Simulation summary

crystal	symmetry	case	method	remark	highest power factor over relaxation time (300 K) [×10¹⁰ W/(m K² s)]	highest power factor over relaxation time (600 K) [×10¹⁰ W/(m K² s)]	highest power factor over relaxation time (900 K) [×10¹⁰ W/(m K² s)]
HgPdP$_{2}$O$_{7}$	C2/c	hole transport	r2SCAN+SOC	The undoped crystal's own electrons and holes change the coefficient by 10 μV/K or more up to 10¹⁸ per cm³ at 900 K, and the second set's often at heavier doping and lower temperature too. Those values hang on the gap, and on giving electrons and holes the same relaxation time. r2SCAN usually makes a gap too narrow. HSE06 gives these bands a gap of 3.38 eV; The holes are so heavy that they may hop rather than move in bands, which the calculation assumes	11	11	9.6
BaGa$_{2}$Se$_{4}$	Cccm	electron carriers	HSE06+SOC	-	3.5	11	20
ordered Ga$_{0.25}$Al$_{0.75}$As	P$\bar{4}$3m	hole transport	HSE06+SOC	-	9.0	34	69
LiBaPO$_{4}$ (lithium barium phosphate)	P31c	hole transport	HSE06+SOC	-	13	22	23
BaAg$_{2}$S$_{2}$	P$\bar{3}$m1	hole transport	r2SCAN+SOC	-	19	53	80
InGaSnF$_{6}$	P3m1	hole transport	HSE06+SOC	-	15	24	25
Mg3Nb2O8	C2/m	electrons	HSE06+SOC	-	10	16	17
Cu3Au-type Pt$_{3}$Pb	-	electron carriers	HSE06+SOC	-	5.1	13	18
CuGaTeS	Cc	hole transport	r2SCAN+SOC	The undoped crystal's own electrons and holes change the coefficient by 10 μV/K or more up to 10¹⁸ per cm³ at 900 K, and the second set's often at heavier doping and lower temperature too. Those values hang on the gap, and on giving electrons and holes the same relaxation time. r2SCAN usually makes a gap too narrow. HSE06 gives these bands a gap of 1.55 eV	9.9	34	56
DyAlO$_{3}$ (dysprosium aluminate)	Pnma	electron carriers	HSE06	-	8.5	20	34
B2 strontia	-	electron carriers	r2SCAN+SOC	-	8.6	24	44
ordered BaZr$_{0.5}$Ti$_{0.5}$O$_{3}$	Fm$\bar{3}$m	hole transport	HSE06+SOC	-	36	69	87